DFT results

r2SCAN gives Li8SeO3 (space group Pm-3m) (remark: doubtful: it includes the strain energy of another functional's geometry) a Li2O–Li2Se mixing energy (Fm-3m endmembers as reference) of 177.8 meV per atom.